compound	space group	method	result
BaHN	#62	PET-MAD-S 1.6 (machine-learned potential)	conventional cell volume (12 atoms) 211.0 Å³
alpha-ZrNBr	-	r2SCAN	conventional cell volume (Z = 2) 134.6 Å³; volume per atom 22.44 Å³
NaLiS₂	#119	MACE-MPA-0 (machine-learned potential)	conventional cell volume (8 atoms) 203.4 Å³
RbPbBr3	Cmcm	r2SCAN+rVV10	conventional cell volume (20 atoms) 707.8 Å³
TiCo₂Zn	#225	r2SCAN	conventional cell volume (Z = 4) 195.4 Å³; volume per atom 12.21 Å³
BeZn₃S₂Se₂	#160	r2SCAN	conventional cell volume (hexagonal axes, 24 atoms) 474.1 Å³
LaIrZn	#187	LDA	conventional cell volume (3 atoms) 62.23 Å³; volume per atom 20.74 Å³
half-Heusler LaPtBi	-	r2SCAN	conventional cell volume (12 atoms) 334.0 Å³; volume per atom 27.83 Å³
Co₂AuAl₄	#44	PBEsol	conventional cell volume (14 atoms) 188.9 Å³
wurtzite ZnTe	-	PBE+D3(BJ)	conventional cell volume (4 atoms) 112.7 Å³
CaLaPdCu	#38	PBEsol	conventional cell volume (Z = 2) 188.6 Å³
Co3Si3Ge	Cm	r2SCAN	conventional cell volume (Z = 2) 177.6 Å³